Calculated properties

I3F (space group Cmc2_1, #36) by SCAN+rVV10 -> theoretical smallest direct gap 1.600 eV
potassium copper chloride KCuCl2 (space group I-42d, #122) by DFT (r2SCAN) -> min. optical phonon freq. at Γ (imag. as negative) 46.79 cm^-1
Mg2Sb2Te5 (space group P-3m1, #164) by DFT (r2SCAN) -> shear modulus G 16 GPa, elastic modulus 40 GPa
Ni5SbAs (space group P4/mmm, #123) by DFT (r2SCAN) -> Ni-3d N(EF) per eV per Ni atom 0.82, Sb-5s N(EF) per eV per Sb atom 0.042, Sb-5p N(EF) per eV per Sb atom 0.51, As-4s N(EF) per eV per As atom 0.065, As-4p N(EF) per eV per As atom 0.36
Pd-Zn compound Pd3Zn (space group Pm-3m, #221), +0.75% biaxial strain in the (001) plane by HSE12 -> theoretical band gap 0.00 eV
rubidium sodium beryllium fluoride Rb3NaBe2F8 (space group P-3m1, #164) by GW (G0W0 from r2SCAN) -> theoretical band gap 11.83 eV
I23 Bi12GeO20(110) on Cmcm TlI(010) by r2SCAN+rVV10 with HSE06 band edges -> hole barrier from Bi12GeO20 into TlI -1.46 eV
BaSrScSbO6 (space group F-43m, #216) by DFT (r2SCAN) -> me* 0.57 mₑ
Ba2Sr2N2FBr (space group P2/m, #10) by hybrid DFT (HSE06) -> formation enthalpy -1.58 eV/atom
barium cobalt nickel antimonide Ba2CoNiSb2 (space group P-6m2, #187) by DFT (PBEsol) -> compression modulus 56 GPa
In2S3 (001) [I4_1/amd]/NaCl (100) [Fm-3m] junction by r2SCAN+rVV10 with HSE06 band edges -> hole barrier from In2S3 into NaCl 1.77 eV, electron barrier from NaCl into In2S3 -2.98 eV
Ca-In-Ga compound Ca3InGa2 (space group P4/mmm, #123) by DFT (r2SCAN) -> electron occupation of the 4p subshell per gallium atom 2.7, centroid of the occupied Ga 4p PDOS (EF = 0) -1.47 eV
CdZn4STe4 (space group Imm2, #44) by DFT (PBEsol) -> ΘD (elastic) 224.4 K
TiTaSTe3 (space group P3m1, #156) by rVV10 -> a 3.680 Å, cell length c 13.29 Å, crystal density 6.854 g/cm³, mean NN distance 2.706 Å
BaGe2P2 (space group P42mc) by hybrid DFT (HSE06) -> theoretical Eg (direct) 1.30 eV, theoretical band gap with SOC 1.24 eV